First-principles data

formula; space group; functional; result
Ba4TiBi4; C2/c; r2SCAN+rVV10; volume of the unit cell (Z = 4) 1505 Å³
RbRhTe2; R-3m; TM; "volume of the unit cell (hexagonal axes, Z = 3) 345.5 Å³; volume per atom 28.79 Å³"
Y4GaPS2; P2/m; r2SCAN; "volume of the unit cell 182.8 Å³; number of formula units Z 1"
RbNdW2O8; C2/c; r2SCAN; "volume of the unit cell 673.4 Å³; number of atoms in the cell 48"